Task: estimate the a fit to the RPA's screening (on r2SCAN's bands) result for ZrPbO₃ (Pnma).
Answer: inverse range of the screening 1.37 Å⁻¹

Task: estimate the a fit to the RPA's screening (on r2SCAN's bands) result for Si₂CN₄ (Aea2).
Answer: inverse range of the screening 1.30 Å⁻¹

Task: estimate the a fit to the RPA's screening (on r2SCAN's bands) result for rock-salt ScN (Fm-3m).
Answer: inverse range of the screening 1.47 Å⁻¹

Task: estimate the a fit to the RPA's screening (on r2SCAN's bands) result for Ga2PSe (P3m1).
Answer: inverse range of the screening 1.21 Å⁻¹

Task: estimate the a fit to the RPA's screening (on r2SCAN's bands) result for MgSe (P4/nmm).
Answer: inverse range of the screening 1.15 Å⁻¹

Q: What does a fit to the RPA's screening (on r2SCAN's bands) give for Pb3(AsO4)2 (R-3m)?
A: The inverse range of the screening is 1.33 Å⁻¹.